First-principles data

Task: estimate the DFT-PBEsol result for MgLuY (I4mm).
Answer: lowest optical phonon frequency at Γ (imaginary shown as negative) 104.4 cm^-1

Task: estimate the QSGW with the vertex result for CdAl2SiP4 (Pmn21).
Answer: quasiparticle band gap from QSGW including vertex corrections 2.72 eV and minimum direct band gap from QSGW with vertex corrections 2.93 eV

Task: estimate the WC result for CdZn3SeTe3 (R3m).
Answer: effective mass of electrons 0.08 m0

Task: estimate the DFT (r2SCAN) result for the (001) YSc3O surface (P21/c) (outermost layer Sc2O, subsurface YSc).
Answer: specific surface energy 1.20 J/m²